crystal, method, remark, result
"BaNbO3(100)/Mo2N(100), coincidence cell 2", r2SCAN+rVV10, -, work of separation 3.40 J/m2; shortest interfacial contact distance 2.10 Å; contact potential difference -1.54 eV
Ia-3d Y3Al5O12(100) on R-3m KNdS2(10-14), r2SCAN+rVV10, -, work of separation 0.92 J/m2; shortest interfacial contact distance 2.21 Å; interface dipole barrier -0.28 eV
FePt(101)/Na(110), r2SCAN+rVV10, -, work of separation 1.55 J/m2; shortest interfacial contact distance 2.84 Å; contact potential difference 1.95 eV
Fm-3m K2SnCl6(111) on P63/mmc MoTe2(0001), r2SCAN+rVV10, -, work of separation 0.245 J/m2; shortest interfacial contact distance 3.80 Å; interface dipole barrier -0.0460 eV
SnO2(100)/BaMgF4(010), r2SCAN+rVV10, -, work of separation 0.48 J/m2; shortest interfacial contact distance 2.12 Å; interface dipole barrier 0.91 eV
SrBi2O4(100)/Y3GaO6(110), r2SCAN+rVV10, -, work of separation 0.54 J/m2; shortest interfacial contact distance 2.44 Å; interface dipole barrier -0.45 eV
KTbS2(0001)/BaGeF6(11-20), r2SCAN+rVV10, -, work of separation 0.236 J/m2; shortest interfacial contact distance 2.69 Å; interface dipole barrier -0.356 eV
AlInN2(010) [wurtzite (10-10)]/Sr2Ge(100), r2SCAN+rVV10, -, work of separation 1.98 J/m2; shortest interfacial contact distance 2.44 Å; interface dipole barrier 1.98 eV
"ZnGeP2(100)/KBr(100), coincidence cell 2", r2SCAN+rVV10, -, work of separation 0.171 J/m2; shortest interfacial contact distance 3.29 Å; interface dipole barrier 0.376 eV
InP(110)/CsGeI3(11-20), r2SCAN+rVV10, -, work of separation 0.46 J/m2; shortest interfacial contact distance 2.45 Å; interface dipole barrier -1.31 eV
SrNbO3(100)/GaAs(110), r2SCAN+rVV10, this method failed a lab check: work of separation, work of separation 1.25 J/m2
Pd(100)/Gd2BiO2(001), r2SCAN+rVV10, -, work of separation 3.75 J/m2; shortest interfacial contact distance 3.04 Å; contact potential difference 1.21 eV
Zn3P2(101)/AlGaN2(010) [wurtzite (10-10)], r2SCAN+rVV10, -, work of separation 1.31 J/m2; shortest interfacial contact distance 2.01 Å; interface dipole barrier 0.08 eV
cubic CdS(110)/RuSb2(010), r2SCAN+rVV10, -, work of separation 0.953 J/m2; shortest interfacial contact distance 2.59 Å; interface dipole barrier 0.195 eV
Rh(111)/MoN-terminated δ-MoN-structured MoN(11−20) interface, r2SCAN+rVV10, -, work of separation 4.02 J/m2; interfacial work of adhesion (bounded above by 2γ of the metal) 4.02 J/m2; equilibrium wetting angle θ_eq 59 deg; metal–substrate distance 2.00 Å
HoTl(100)/ZrN(100), r2SCAN+rVV10, -, work of separation 2.40 J/m2; shortest interfacial contact distance 2.49 Å; contact potential difference 1.28 eV
Fm-3m BaF2(110) on P42/mnm MgF2(110), r2SCAN+rVV10, -, work of separation 0.516 J/m2; shortest interfacial contact distance 1.97 Å; interface dipole barrier -2.23 eV
Ir(111)/wurtzite-structured BeO(10−10) interface, r2SCAN+rVV10, this method failed a lab check: a work of adhesion's change between two substrates, work of separation 0.67 J/m2; interfacial work of adhesion (bounded above by 2γ of the metal) 0.67 J/m2; equilibrium wetting angle θ_eq 140 deg
B6O(0001)/Nb2O5(100), r2SCAN+rVV10, -, work of separation 2.84 J/m2; shortest interfacial contact distance 1.41 Å; interface dipole barrier -0.09 eV
TiAl3(001)/BaCu2Se2(100), r2SCAN+rVV10, this method failed a lab check: work of separation, work of separation 2.48 J/m2
Th(100)/FeNi3(100), r2SCAN+rVV10, -, work of separation 4.03 J/m2; shortest interfacial contact distance 2.77 Å; contact potential difference -1.13 eV
Ge2Sb2Te5(0001)/ferroelectric orthorhombic ZrO2(100), r2SCAN+rVV10, -, work of separation 0.35 J/m2; shortest interfacial contact distance 3.17 Å; interface dipole barrier -0.41 eV
KLaS2(10-14)/Y3Al5O12(100), r2SCAN+rVV10, -, work of separation 1.04 J/m2; shortest interfacial contact distance 2.17 Å; interface dipole barrier -0.77 eV
WSe2(0001)/tetragonal PbTiO3(100), r2SCAN+rVV10, -, work of separation 0.491 J/m2; shortest interfacial contact distance 2.97 Å; interface dipole barrier -0.201 eV
La(001)/rhombohedral oxyfluoride-structured YOF(0001) interface, r2SCAN+rVV10, this method failed a lab check: a work of adhesion's change between two substrates, work of separation 0.64 J/m2; interfacial work of adhesion (bounded above by 2γ of the metal) 0.64 J/m2; equilibrium wetting angle θ_eq 104 deg
Ir(110)/cubic La2O3(110), r2SCAN+rVV10, this method failed a lab check: work of separation, work of separation 2.24 J/m2
P-3m1 Co2AlSi2(01-11) on Fd-3m SrPd2(110), r2SCAN+rVV10, -, work of separation 2.68 J/m2; shortest interfacial contact distance 2.27 Å; contact potential difference 0.83 eV
F-43m BeTe(110) on Pnma SrHfO3(001), r2SCAN+rVV10, -, work of separation 1.70 J/m2; shortest interfacial contact distance 1.49 Å; interface dipole barrier 1.66 eV
Au(111)/Nb-terminated aluminium diboride-structured NbB2(0001) interface, r2SCAN+rVV10, -, work of separation 4.00 J/m2; interfacial work of adhesion (bounded above by 2γ of the metal) 2.45 J/m2; equilibrium wetting angle θ_eq 0 deg; metal–substrate distance 2.21 Å
F-43m GaAs(110) on Fd-3m ZnGa2O4(110), r2SCAN+rVV10, -, work of separation 1.15 J/m2; shortest interfacial contact distance 1.93 Å; interface dipole barrier -0.0269 eV
"Gd2BiO2(101)/Cu(111), coincidence cell 4", r2SCAN+rVV10, -, work of separation 1.33 J/m2; shortest interfacial contact distance 2.58 Å; contact potential difference -1.06 eV
Ti5Si4(001)/monoclinic HfO2(11-1), r2SCAN+rVV10, this method failed a lab check: work of separation, work of separation 1.67 J/m2